Mg3MoO6 in R-3
functional: r2SCAN
volume of the conventional unit cell (hexagonal axes): 646.2 Å³
number of formula units Z: 6
volume per atom: 10.77 Å³

orthorhombic Pt2Ni2CuRu3 in Fmmm
functional: PET-MAD-S 1.6 (machine-learned potential)
volume of the conventional unit cell (Z = 4): 415.5 Å³

rhombohedral HfTaGaC in R3m
functional: PBEsol
volume of the conventional unit cell (hexagonal axes, Z = 3): 178.0 Å³

HfNb3CN3 in Pm-3m
functional: r2SCAN
volume of the conventional unit cell (8 atoms): 88.59 Å³

monoclinic InAlGaSbAs2 in C2
functional: r2SCAN
volume of the conventional unit cell: 639.2 Å³
number of atoms in the cell: 24

monoclinic K2CoIrS4 in P2/m
functional: r2SCAN+rVV10
volume of the conventional unit cell: 153.4 Å³
number of formula units Z: 1
volume per atom: 19.18 Å³

KZnSb in P63/mmc
functional: PET-OMAD-S (machine-learned potential)
volume of the conventional unit cell: 182.6 Å³
number of formula units Z: 2

trigonal In3As2Sb in P-3m1
functional: PBEsol
volume of the conventional unit cell (Z = 1): 145.4 Å³
volume per atom: 24.24 Å³

monoclinic Hg3SO4 in C2
functional: r2SCAN+rVV10
volume of the conventional unit cell: 281.9 Å³
number of formula units Z: 2

cubic LiAu3 in Pm-3m
functional: PBE
volume of the conventional unit cell (4 atoms): 66.92 Å³
volume per atom: 16.73 Å³

tetragonal Y3Ru2Cu in P4/mmm
functional: r2SCAN
volume of the conventional unit cell: 120.1 Å³
number of atoms in the cell: 6
volume per atom: 20.02 Å³

cubic Co (cobalt metal) in Fm-3m
functional: PBEsol
volume of the conventional unit cell: 41.60 Å³
number of atoms in the cell: 4

trigonal SiS2 (silicon(IV) sulfide) in P3221
functional: PBEsol
volume of the conventional unit cell (9 atoms): 188.9 Å³

In3AlN4 in I-42m
functional: r2SCAN+rVV10
volume of the conventional unit cell: 224.0 Å³
number of atoms in the cell: 16

trigonal Pb5C3Ge2 in P3m1
functional: PBEsol
volume of the conventional unit cell: 226.2 Å³
number of formula units Z: 1

orthorhombic Pb2Se3S in Fmm2
functional: BEEF-vdW
volume of the conventional unit cell: 663.9 Å³
number of atoms in the cell: 24
volume per atom: 27.66 Å³

monoclinic Ba4TeI4 in C2/m
functional: MACE-MPA-0 (machine-learned potential)
volume of the conventional unit cell: 878.5 Å³
number of atoms in the cell: 18
volume per atom: 48.81 Å³

monoclinic Ag16Mg8Ga7AlF56 in C2/m
functional: r2SCAN
volume of the conventional unit cell (176 atoms): 2256 Å³

Zr3Ti4N7 in C2/m
functional: PET-OMAD-S (machine-learned potential)
volume of the conventional unit cell: 291.8 Å³
number of atoms in the cell: 28

cubic RuGe in Pm-3m
functional: PBEsol
volume of the conventional unit cell: 26.97 Å³
number of formula units Z: 1

LuMnO3 in P63cm
functional: LDA
volume of the conventional unit cell (Z = 6): 336.3 Å³

rhombohedral K2ClI in R-3m
functional: MACE-MPA-0 (machine-learned potential)
volume of the conventional unit cell (hexagonal axes, 12 atoms): 466.1 Å³
volume per atom: 38.84 Å³

orthorhombic TiNi5Pt6 in Cmmm
functional: r2SCAN
volume of the conventional unit cell (24 atoms): 321.6 Å³

TaRu3 in Pm-3m
functional: PBE
volume of the conventional unit cell: 59.18 Å³
number of formula units Z: 1
volume per atom: 14.79 Å³